Ruddlesden-Popper Ba₃Zr₂S₇ [I4/mmm] | r2SCAN+rVV10 and r2SCAN | strongest infrared line: 351 cm-1 | strongest infrared line's intensity: 4181 km/mol | total infrared intensity: 12291 km/mol | highest polar longitudinal frequency: 433 cm-1
Rb3BeCl5 [I4/mcm] | r2SCAN+rVV10 | formation energy: -2.2 eV/atom